{"compound": "RbTl(SH)2", "space_group": "I4/m", "method": "r2SCAN shifted to the HSE06 gap", "onset of direct absorption at 1 per μm [eV]": 3.00, "calculated onset above band gap [eV]": 0.21, "onset of direct absorption at 10 per μm [eV]": 3.81, "direct absorption at 589 nm [per μm]": 0.00, "efficiency of an ideal solar cell 0.5 μm thick by direct absorption [%]": 4.6}
{"compound": "GeBr₂", "space_group": "P2₁/c", "method": "r2SCAN+rVV10 shifted to the HSE06 gap", "onset of direct absorption at 1 per μm [eV]": 3.67, "calculated onset above band gap [eV]": 0.21, "onset of direct absorption at 10 per μm [eV]": 3.99, "direct absorption at 589 nm [per μm]": 0.00, "efficiency of an ideal solar cell 0.5 μm thick by direct absorption [%]": 0.7}
{"compound": "lead magnesium zinc fluoride PbMgZnF₆", "space_group": "P3̄1c", "method": "r2SCAN shifted to the HSE06 gap with spin–orbit coupling", "onset of direct absorption at 1 per μm [eV]": 5.85, "calculated onset above band gap [eV]": 0.12, "onset of direct absorption at 10 per μm [eV]": 5.98, "direct absorption at 589 nm [per μm]": 0.00, "efficiency of an ideal solar cell 0.5 μm thick by direct absorption [%]": 0.0}
{"compound": "C₁₅H₁₂F₂N₄O", "space_group": "P1̄", "method": "r2SCAN+rVV10 shifted to the HSE06 gap", "onset of direct absorption at 1 per μm [eV]": 3.53, "calculated onset above band gap [eV]": 0.04, "onset of direct absorption at 10 per μm [eV]": 3.54, "direct absorption at 589 nm [per μm]": 0.00, "efficiency of an ideal solar cell 0.5 μm thick by direct absorption [%]": 1.2}
{"compound": "C₇H₉N₂O₄P", "space_group": "P1̄", "method": "r2SCAN+rVV10 shifted to the HSE06 gap", "onset of direct absorption at 1 per μm [eV]": 4.68, "calculated onset above band gap [eV]": 0.04, "onset of direct absorption at 10 per μm [eV]": 4.70, "direct absorption at 589 nm [per μm]": 0.00, "efficiency of an ideal solar cell 0.5 μm thick by direct absorption [%]": 0.0}
{"compound": "sodium radium rhodium fluoride NaRaRhF₆", "space_group": "P312", "method": "r2SCAN shifted to the HSE06 gap", "onset of direct absorption at 1 per μm [eV]": 4.69, "calculated onset above band gap [eV]": 0.03, "onset of direct absorption at 10 per μm [eV]": 7.76, "direct absorption at 589 nm [per μm]": 0.00, "efficiency of an ideal solar cell 0.5 μm thick by direct absorption [%]": 0.0}
{"compound": "K₂TiCl₄F", "space_group": "P4/mmm", "method": "r2SCAN+U+rVV10 shifted to the HSE06 gap", "onset of direct absorption at 1 per μm [eV]": 4.76, "calculated onset above band gap [eV]": 1.81, "onset of direct absorption at 10 per μm [eV]": 4.89, "direct absorption at 589 nm [per μm]": 0.00, "efficiency of an ideal solar cell 0.5 μm thick by direct absorption [%]": 0.0}
{"compound": "C₃H₁₂BiCl₃N₆S₃", "space_group": "Cc", "method": "r2SCAN+rVV10 shifted to the HSE06 gap", "onset of direct absorption at 1 per μm [eV]": 4.08, "calculated onset above band gap [eV]": 0.05, "onset of direct absorption at 10 per μm [eV]": 4.16, "direct absorption at 589 nm [per μm]": 0.00, "efficiency of an ideal solar cell 0.5 μm thick by direct absorption [%]": 0.0}
{"compound": "Fr₂GeS₃", "space_group": "C2/m", "method": "r2SCAN+rVV10 shifted to the HSE06 gap", "onset of direct absorption at 1 per μm [eV]": 3.73, "calculated onset above band gap [eV]": 0.24, "onset of direct absorption at 10 per μm [eV]": 4.25, "direct absorption at 589 nm [per μm]": 0.00, "efficiency of an ideal solar cell 0.5 μm thick by direct absorption [%]": 0.5}
{"compound": "Rb₂BrClF₈", "space_group": "Immm", "method": "r2SCAN shifted to the HSE06 gap", "onset of direct absorption at 1 per μm [eV]": 5.76, "calculated onset above band gap [eV]": 0.68, "onset of direct absorption at 10 per μm [eV]": 6.46, "direct absorption at 589 nm [per μm]": 0.00, "efficiency of an ideal solar cell 0.5 μm thick by direct absorption [%]": 0.0}
{"compound": "C₈H₆O₄", "space_group": "P2₁/c", "method": "r2SCAN+rVV10 shifted to the HSE06 gap", "onset of direct absorption at 1 per μm [eV]": 3.81, "calculated onset above band gap [eV]": 0.17, "onset of direct absorption at 10 per μm [eV]": 3.95, "direct absorption at 589 nm [per μm]": 0.00, "efficiency of an ideal solar cell 0.5 μm thick by direct absorption [%]": 0.2}
{"compound": "Sr3Al3TaSi2O14", "space_group": "P321", "method": "r2SCAN shifted to the HSE06 gap", "onset of direct absorption at 1 per μm [eV]": 6.46, "calculated onset above band gap [eV]": 0.05, "onset of direct absorption at 10 per μm [eV]": 6.47, "direct absorption at 589 nm [per μm]": 0.00, "efficiency of an ideal solar cell 0.5 μm thick by direct absorption [%]": 0.0}
{"compound": "rubidium sodium americium fluoride Rb₂NaAmF₆", "space_group": "I4/m", "method": "r2SCAN shifted to the HSE06 gap", "onset of direct absorption at 1 per μm [eV]": 7.61, "calculated onset above band gap [eV]": 4.00, "onset of direct absorption at 10 per μm [eV]": 7.70, "direct absorption at 589 nm [per μm]": 0.00, "efficiency of an ideal solar cell 0.5 μm thick by direct absorption [%]": 0.1}
{"compound": "LiCrGe₂O₆", "space_group": "C2/c", "method": "r2SCAN+U shifted to the HSE06 gap", "onset of direct absorption at 1 per μm [eV]": 4.75, "calculated onset above band gap [eV]": 0.17, "onset of direct absorption at 10 per μm [eV]": 6.26, "direct absorption at 589 nm [per μm]": 0.00, "efficiency of an ideal solar cell 0.5 μm thick by direct absorption [%]": 0.0}
{"compound": "In2UBr4Cl2", "space_group": "C2/m", "method": "r2SCAN+U shifted to the HSE06 gap", "onset of direct absorption at 1 per μm [eV]": 2.97, "calculated onset above band gap [eV]": 0.13, "onset of direct absorption at 10 per μm [eV]": 4.52, "direct absorption at 589 nm [per μm]": 0.00, "efficiency of an ideal solar cell 0.5 μm thick by direct absorption [%]": 3.6}
{"compound": "copper gold fluoride CuAu₂F₈", "space_group": "P2₁/c", "method": "r2SCAN shifted to the HSE06 gap", "onset of direct absorption at 1 per μm [eV]": 3.82, "calculated onset above band gap [eV]": 0.02, "onset of direct absorption at 10 per μm [eV]": 3.85, "direct absorption at 589 nm [per μm]": 0.00, "efficiency of an ideal solar cell 0.5 μm thick by direct absorption [%]": 0.2}